Simulation summary

Cs2CrCl4 [I4/mmm] by DFT-PBE -> magnetic moment 4.00 μB per formula unit
rhombohedral UO (uranium monoxide) [R-3m, rhombohedral] by DFT (r2SCAN) -> magnetic moment per formula unit 2.15 μB
Sb(NH2)S [Immm] by HSE06+D3 -> net moment 0.00 μB/formula unit
rhombohedral AuBi3 [R-3m, rhombohedral] by r2SCAN+rVV10 -> total magnetic moment 0.00 μB per formula unit
CrNiRh [Imma] by DFT (r2SCAN) -> net magnetic moment 0.00 μB/formula unit
rhombohedral HfO6Ra4 [R-3c, rhombohedral] by DFT (r2SCAN) -> net moment per formula unit 0.00 μB
Pd2Co3In2 [C2/m] by DFT-PBEsol (remark: another spin order may be lower) -> magnetic moment 4.61 μB/formula unit
TiAl4C4 [P-3m1] by DFT (r2SCAN) -> total magnetic moment per formula unit 0.00 μ_B